GeSi9 [I-4]; PBE; unit cell volume 414.3 Å³; number of formula units Z 2
elemental bromine [I4/m, No. 87]; PBEsol+D3(BJ); unit cell volume (16 atoms) 511.5 Å³
In4S5Te [C2/m]; PET-OMAD-S (machine-learned potential); unit cell volume 482.5 Å³; number of formula units Z 2
CsCaCO3F [P-6m2]; r2SCAN+D4; unit cell volume (Z = 1) 112.2 Å³
TiPtSi [F-43m, No. 216]; PBEsol; unit cell volume 199.1 Å³; number of formula units Z 4
Ba2Y2Ge4O13 [C2/c, No. 15]; r2SCAN; unit cell volume (Z = 4) 1207 Å³
lutetium sesquitelluride [P21/m, No. 11]; SevenNet-0 (machine-learned potential); unit cell volume (10 atoms) 340.9 Å³
HfZrTa2Nb2 [Cm, No. 8]; r2SCAN; unit cell volume 232.7 Å³; number of formula units Z 2
Co2HfSi2 [I4/mmm]; PET-OMat-S (machine-learned potential); unit cell volume 133.6 Å³; number of atoms in the cell 10; volume per atom 13.36 Å³
Sc3HgGa2 [P4/mmm, No. 123]; HSE06; unit cell volume 118.3 Å³; number of formula units Z 1
Hf5TiFe6 [Immm, No. 71]; r2SCAN; unit cell volume (Z = 2) 358.8 Å³
BaSrLa2F10 [I4/mmm, No. 139]; HSE06; unit cell volume 423.2 Å³; number of formula units Z 2